First-principles data

| crystal | space group | case | method | remark | result | expt. |
|---|---|---|---|---|---|---|
| hexagonal CaLaPt8B2 | P6/mmm, hexagonal | - | DFT (r2SCAN) | - | mean Bader basin volume (Ca) 12.3 Å³; mean Bader basin volume (La) 20.7 Å³; mean Bader basin volume (Pt) 18.9 Å³; mean Bader basin volume (B) 6.2 Å³ | - |
| glassy Si0.79Ca0.21O1.049N0.494 | - | - | r²SCAN+rVV10 | a learned potential made the glass; this method failed its lab check; its conductivities tend to be low | Allen-Feldman thermal conductivity (600 K) 1.15 W/(m K) | - |
| tetragonal Fe2As | P4/nmm, tetragonal | - | DFT (r2SCAN) | - | elastic constant C33 195 GPa; elastic constant C44 22.4 GPa; elastic constant C66 51.8 GPa | - |
| Sr2Si3GeO10 | P-1 | - | vdW-DF-cx | - | computed band gap 3.97 eV | - |
| monoclinic FeP3O11 | C2/c, monoclinic | - | r²SCAN+U | - | field gradient Vzz (Fe) -1.28 ×10²¹ V/m²; field gradient's asymmetry (Fe) 0.88 | - |
| tetragonal CoPd2Au | P4/mmm, tetragonal | - | DFT (r2SCAN) | - | computed band gap with spin-orbit coupling 0.00 eV | - |
| Sc3Mg2Pd3 | P63/mcm | - | DFT (r2SCAN) | - | permittivity at 633 nm (ε1) -9.4; permittivity at 633 nm (ε2) 15 | - |
| tetragonal MgRu2O6 | P4_2/mnm, tetragonal | - | DFT (r2SCAN) | - | mean phonon frequency (Mg) 319 cm-1; mean phonon frequency (Ru) 259 cm-1; mean phonon frequency (O) 461 cm-1 | - |
| Nb6MnGa | Pm-3 | - | DFT (r2SCAN) | - | log moment slope with log volume 1.90; hydrostatic bulk modulus 162 GPa | - |
| La3Ga4Al7 | C2/m | - | DFT (r2SCAN) | - | interband ε2 (3 eV) 18; interband ε2 (5 eV) 6.5 | - |
| monoclinic HgBiSbF8 | Cm, monoclinic | - | DFT (LDA) | - | hole mass (harmonic mean over directions) 1.835 m_e | - |
| triclinic Na3LiWO5 | P-1, triclinic | - | DFT (r2SCAN) | - | formation energy -2.23 eV/atom | - |
| rock salt HgS | - | - | vdW-DF3-opt1 | - | formation energy -0.12 eV/atom | HgS (α (cinnabar), P3121): formation enthalpy -58.2 kJ/mol (298 K) |
| cubic Cs2NaNF6 | Fm-3m, cubic | at 3 GPa | WC | - | computed smallest direct gap 3.018 eV | - |
| rhombohedral ordered In0.125Ga0.625Al0.25Sb | R3m, rhombohedral | - | DFT-PBEsol | - | lowest optical phonon at the zone centre (negative if imaginary) 21.81 cm⁻¹; mean lattice thermal conductivity at 300 K 12.65 W/(m K); lattice thermal conductivity across the c axis at 300 K 14.33 W/(m K); lattice thermal conductivity along the c axis at 300 K 9.277 W/(m K); mean lattice thermal conductivity at 300 K with a single isotope of each element 12.82 W/(m K) | - |
| CaNdNiO4 | I4mm | - | DFT (r2SCAN) | 4f moments left out | magnetic moment 0.00 μB/atom | - |
| rhombohedral TlMo6S8 | R-3, rhombohedral | - | DFT (r2SCAN) | - | states at the Fermi level per eV per atom of its element (Tl 6s) 0.076; states at the Fermi level per eV per atom of its element (Tl 6p) 0.16; states at the Fermi level per eV per atom of its element (Mo 4d) 1.13; states at the Fermi level per eV per atom of its element (S 3p) 0.34 | - |
| hexagonal Ba2Cu6P3 | P-62m, hexagonal | - | DFT (r2SCAN) | - | volume 20.0 Å³/atom | - |
| ullmannite-type IrSbSe | P213 | - | DFT (r2SCAN) | - | refractive index 3.987 | - |
| monoclinic C4H12AgNSe5 | Cc, monoclinic | - | r²SCAN+rVV10 | - | nearest neighbours (C–H) 1.09 Å; nearest neighbours (C–N) 1.49 Å; nearest neighbours (Se–Se) 2.34 Å; nearest neighbours (Ag–Se) 2.63 Å | - |
| Y12Co6Ni | Im-3 | - | DFT (r2SCAN) | - | volume 23.5 Å³/atom | - |
| monoclinic ordered GeSe0.25S1.75 | C2/c, monoclinic | - | r²SCAN+rVV10 | - | lowest optical vibration at Γ -8 cm⁻¹; highest vibration at Γ, with the longitudinal shift 434 cm⁻¹ | - |
| monoclinic Nb2PtS6 | C2/m, monoclinic | - | r²SCAN+rVV10 | - | nearest neighbours (Pt–S) 2.33 Å; nearest neighbours (Nb–S) 2.48 Å | - |
| MnZrSe3 | P21/m | - | r²SCAN+rVV10 | - | computed band gap 0.28 eV | - |